DFT results

* Y2Pd6Sn (P-3m1): DFT (r2SCAN) number of electrons in occupied 4d states per Y atom 1.8, DOS-weighted average of E − E<sub>F</sub> over occupied Y 4d states -2.76 eV, number of electrons in occupied 4d states per Pd atom 9.3, DOS-weighted average of E − E<sub>F</sub> over occupied Pd 4d states -3.10 eV, number of electrons in occupied 5s states per Sn atom 1.3, DOS-weighted average of E − E<sub>F</sub> over occupied Sn 5s states -8.42 eV
* cubic double perovskite Sr<sub>2</sub>MgTeO<sub>6</sub>, electron transport: r2SCAN + spin-orbit coupling Seebeck coefficient (1e+18 cm⁻³ doping, 300 K) -376 uV/K, Seebeck coefficient (1e+19 cm⁻³ doping, 300 K) -188 uV/K, Seebeck coefficient (1e+20 cm⁻³ doping, 300 K) -56 uV/K
* In<sub>2</sub>Se<sub>5</sub> (#9): r2SCAN and r2SCAN+rVV10 static ε<sub>r</sub> 13
* LiTlZnBr<sub>4</sub> (#11): r2SCAN shifted to the HSE06 gap + spin-orbit coupling refractive index at 589 nm for light polarized along b 1.97, index of refraction at 589 nm along a principal axis tilted 5° from a 2.01, refractive index approximately perpendicular to (001) at a wavelength of 589 nm 2.06
* Ca<sub>3</sub>SbAs (#64): r2SCAN+rVV10 zz component of the Sb electric-field-gradient tensor in its principal axis system -6.76 ×10²¹ V/m², asymmetry parameter of the electric field gradient at Sb 0.68, Sb NQCC (absolute value) 88.8 MHz, highest ν<sub>NQR</sub>(Sb) 24.8 MHz, zz component of the As electric-field-gradient tensor in its principal axis system 5.54 ×10²¹ V/m², asymmetry parameter of the electric field gradient at As 0.58
* rock-salt ThGe: DFT (r2SCAN) electronic density of states N(E<sub>F</sub>) with SO coupling 0.18 per eV per atom
* Tl<sub>2</sub>Cu(SeO<sub>3</sub>)<sub>2</sub> (#12): r2SCAN+U+rVV10 d<sub>NN</sub>(Se–O) 1.69 Å, d<sub>NN</sub>(Cu–O) 1.93 Å, d<sub>NN</sub>(Tl–O) 2.47 Å
* HfNb<sub>5</sub>C<sub>6</sub> (#12): DFT (r2SCAN) C<sub>46</sub> 35.8 GPa
* CuPtPS<sub>2</sub> (#36), temp. 600 K: DFT (r2SCAN) κ-weighted median phonon group velocity for transport along the least conductive direction 2.0 km s⁻¹, median lifetime of heat-carrying phonons along the direction of lowest thermal conductivity 28 ps
* ScNbRuRh (#216), 99Ru Mössbauer spectrum: DFT (r2SCAN) Ru isomer shift relative to Ru metal 0.03 mm/s, Ru quadrupole coupling constant 0.00 mm/s
* CaIr<sub>3</sub>Si<sub>2</sub> (#191): DFT (r2SCAN) enthalpy of formation -0.8 eV per atom
* Mn(SO4)F (C2/c): r2SCAN+U zz component of the Mn electric-field-gradient tensor in its principal axis system -5.98 ×10²¹ V/m², asymmetry parameter of the electric field gradient at Mn 0.70, Mn NQCC (absolute value) 47.7 MHz, highest ν<sub>NQR</sub>(Mn) 13.3 MHz, zz component of the S electric-field-gradient tensor in its principal axis system -1.73 ×10²¹ V/m², asymmetry parameter of the electric field gradient at S 0.22
* Na<sub>10</sub>Cu<sub>5</sub>Ti<sub>4</sub>SnO<sub>20</sub> (#12): r2SCAN+U cell volume per atom 11 Å³ per atom
* InCu<sub>5</sub> (#164): MS-PBEl DOS within ~0.4 eV of E<sub>F</sub> 0.308 states/eV per atom
* Y<sub>2</sub>ZnS<sub>4</sub> thiospinel, electron transport: HSE06 + spin-orbit coupling (S²σ/τ)_max at T = 300 K 2.1 ×10¹⁰ W/(m K² s), (S²σ/τ)_max at T = 600 K 5.8 ×10¹⁰ W/(m K² s), (S²σ/τ)_max at T = 900 K 10 ×10¹⁰ W/(m K² s)
* Ca2Au10Bi3 (R3m): r2SCAN+rVV10 middle principal plasma frequency normalised by the highest 1, solar absorption efficiency of a flat surface 43 %, light transmittance τ<sub>v</sub> of a layer of thickness 10 nm under daylight illumination 17 %, quasi-static Q<sub>LSPR</sub> (−ε<sub>1</sub>/ε<sub>2</sub>) at 1550 nm 0.00, optical reflectivity at a wavelength of 1550 nm 56 %, reflectance contrast between polarisations at 1550 nm 4 points